Calculated properties

When Ca3Rh7B2 in R-3m is calculated with r2SCAN, the conventional cell volume (hexagonal axes, Z = 3) is 560.2 Å³ and the volume per atom is 15.56 Å³.

We ran PET-OMAD-S+D3(BJ) (machine-learned potential) on rhombohedral indium(II) selenide in R3m and found that its conventional cell volume (hexagonal axes, Z = 6) is 327.7 Å³.

When baddeleyite-type TaNO is calculated with r2SCAN, the conventional cell volume is 128.0 Å³ and the number of atoms in the cell is 12.

When TiNbMo14 in Cmmm is calculated with PET-MAD-S 1.6 (machine-learned potential), the conventional cell volume is 508.5 Å³ and the number of formula units Z is 2.